Simulation summary

When Hf3TaC (Pm-3m) is calculated with r²SCAN+D3(BJ)+SOC, the unit cell volume is 89.51 Å³, the number of atoms in the cell is 5 and the volume per atom is 17.90 Å³.